Computed values

compound	symmetry	theory	result
Rb2HfCl2I4	C2/m	PBEsol	unit cell volume 660.3 Å³; number of atoms in the cell 18
chalcopyrite CaGeN2	-	r2SCAN	unit cell volume 210.1 Å³; number of formula units Z 4; volume per atom 13.13 Å³
BaAu2GaGe	P4/nmm, tetragonal	r2SCAN	unit cell volume (Z = 2) 226.9 Å³
Sc5Ni2Bi	I4/mcm, tetragonal	r2SCAN	unit cell volume 662.4 Å³; number of atoms in the cell 32; volume per atom 20.70 Å³
rock salt SrSe	Fm-3m, cubic	r2SCAN	unit cell volume 247.6 Å³; number of atoms in the cell 8
La5In4Ga	P4/mmm, tetragonal	r2SCAN	unit cell volume 301.2 Å³; number of atoms in the cell 10
Ru4Al2Si	Pnma, orthorhombic	r2SCAN	unit cell volume (28 atoms) 367.4 Å³
ScCl3	R-3	HSE06	unit cell volume (hexagonal axes, 24 atoms) 732.5 Å³
KZrAsO5	C2/c, monoclinic	r2SCAN0+SOC	unit cell volume 459.6 Å³; number of atoms in the cell 32; volume per atom 14.36 Å³
Co2AgPd	P2/m	EAM (force field)	unit cell volume (4 atoms) 54.87 Å³
Lu2RuO6	P-1, triclinic	r2SCAN	unit cell volume 218.7 Å³; number of atoms in the cell 18; volume per atom 12.15 Å³
SnMgS2	P4mm, tetragonal	rev-vdW-DF2	unit cell volume (Z = 1) 97.74 Å³
Mo2RhPt	Pmmm, orthorhombic	BEEF-vdW	unit cell volume (Z = 1) 60.90 Å³
Na2HgO2	I4/mmm	PBE+D3	unit cell volume 159.6 Å³; number of atoms in the cell 10; volume per atom 15.96 Å³
InGa2Al3P6	P3m1	HSE06	unit cell volume 255.6 Å³; number of atoms in the cell 12
K2Li2TeS	Imma, orthorhombic	LDA	unit cell volume 575.1 Å³; number of formula units Z 4
BaMg(CO3)2	R-3c	r2SCAN	unit cell volume (hexagonal axes, 60 atoms) 732.0 Å³; volume per atom 12.20 Å³
Ta5Al	Cmmm, orthorhombic	HSE06	unit cell volume (12 atoms) 212.3 Å³
RhAsP	P21	r2SCAN	unit cell volume (12 atoms) 195.1 Å³; volume per atom 16.26 Å³
Pt4Ge5	P2_1/m, monoclinic	r2SCAN	unit cell volume (72 atoms) 1236 Å³
CaPbS2	P4/mmm, tetragonal	rev-vdW-DF2	unit cell volume (Z = 1) 101.7 Å³
WMoS3Te	P-6m2	PBE+D3(BJ)	unit cell volume 226.5 Å³; number of atoms in the cell 12; volume per atom 18.87 Å³
ZrNi2As2	I4/mmm	HSE06	unit cell volume (10 atoms) 146.7 Å³
W3AlC2	P6_3/mmc, hexagonal	PET-MAD-S 1.6 (machine-learned potential)	unit cell volume (Z = 2) 148.3 Å³
In3AlN4	P3m1, trigonal	MACE-MPA-0 (machine-learned potential)	unit cell volume 117.9 Å³; number of formula units Z 1; volume per atom 14.74 Å³
Co4PdSi5	P4/m, tetragonal	SevenNet-l3i5 (machine-learned potential)	unit cell volume 113.9 Å³; number of formula units Z 1; volume per atom 11.39 Å³
K3NaCu2As2	Pm	PBEsol	unit cell volume 204.6 Å³; number of atoms in the cell 8
Sr5LaAlHf3Ge2O18	P3, trigonal	r2SCAN	unit cell volume (30 atoms) 368.4 Å³
Bi2Mg9Te6	I213	r2SCAN+rVV10	unit cell volume (68 atoms) 2146 Å³
Pd2Al	Pnma, orthorhombic	B3LYP	unit cell volume (12 atoms) 180.7 Å³
Sn3S13	P2_1/m, monoclinic	r2SCAN+rVV10	unit cell volume 791.4 Å³; number of formula units Z 2
RbClF2	R-3m	PBEsol+D3	unit cell volume (hexagonal axes, Z = 3) 226.6 Å³